Computed values

We ran PBEsol+DMFT on shandite-type Ni3In2Se2 (pressurized to 8 GPa) and found that its linear specific heat coefficient γ is 9.744 mJ/(mol K²).
When hexagonal ZrAuZn (P-6m2) is calculated with r2SCAN meta-GGA, the formation energy relative to the convex hull is 34 meV atom⁻¹, the cohesive energy is 4.03 eV/atom, the density of states at the Fermi energy is 0.53 per eV per atom, the bare electronic specific heat coefficient γ is 3.78 mJ/(mol K²), the mass density is 11.07 g/cm^3 and the formation enthalpy with spin-orbit coupling is -0.533 eV/atom.
When hexagonal SrPtAs (P6_3/mmc) is calculated with r2SCAN meta-GGA, the molar heat capacity at constant volume at 50 K is 37.5 J/(mol K), the molar heat capacity at constant volume at 100 K is 59.1 J/(mol K), the molar heat capacity at constant volume at 200 K is 69.9 J/(mol K), the molar heat capacity at constant volume at 298 K is 72.6 J/(mol K), the molar heat capacity at constant volume at 600 K is 74.1 J/(mol K) and the molar heat capacity at constant volume at 1000 K is 74.7 J/(mol K).
We ran r2SCAN meta-GGA on ScIrIn2 (Cmcm) and found that its formation energy relative to the convex hull is 31 meV atom⁻¹, its cohesive energy is 4.57 eV/atom, its density of states at the Fermi energy is 0.48 per eV per atom, its bare electronic specific heat coefficient γ is 4.52 mJ/(mol K²), its mass density is 9.47 g/cm^3 and its formation enthalpy with spin-orbit coupling is -0.573 eV/atom.